DFT results

r2SCAN run on ScFe3Si2 (P6/mmm), (21-30) surface finished: work function Φ = 3.82 eV
r2SCAN run on SnV2O6 (P-31m), (0001) surface, top layer Sn, then 3 O finished: work function Φ = 4.39 eV